Computed values

According to DFT (r2SCAN), RbLu2CuSe3S in Cmcm has a 4p-projected electron count per Rb site in the occupied bands of 6.0, a DOS-weighted average of E − E_VBM over occupied Rb 4p states of -10.76 eV, a 5d-projected electron count per Lu site in the occupied bands of 1.9, a 4f-projected electron count per Lu site in the occupied bands of 14, a DOS-weighted average of E − E_VBM over occupied Lu 4f states of -5.07 eV and a 3d-projected electron count per Cu site in the occupied bands of 9.7.
At the DFT (r2SCAN) level, Sn on the As site (Sn_As) in Ga3PAsSb in P-4m2 (site fraction 1/4) (remark: doubtful) shows a ΔE_sub of 1.52 eV.
At the hybrid DFT (HSE06) level, KRb2Br3 in P-3m1 shows an enthalpy of formation of -1.93 eV per atom.
According to DFT (r2SCAN), RhMoTa6 in Cmmm (using the V6MoRh cell parameters) has an electrical resistivity at 300 K of 5.9 μΩ·cm.
According to DFT (r2SCAN), Th2CeSr3N6 in C2/m has a NN Ce–N separation of 2.46 Å, a NN Th–N separation of 2.49 Å and a NN Sr–N separation of 2.74 Å.
At the DFT-PBEsol level, NiPd4Fe4Mn in P4mm (remark: doubtful) shows a RI at 589 nm of 2.732.
According to evGW0, BeCd3Te4 in P-43m has a computed energy gap of 2.40 eV.
At the r2SCAN+rVV10 level, La(001) on N-ended Ta2N(11−21) (ε-Fe2N structure) (remark: this method failed its lab check) shows a work of separation of 2.61 J/m², a metal–substrate work of adhesion Wa (not exceeding 2σ_metal) of 1.68 J/m² and an equilibrium wetting angle θeq of 0 degrees.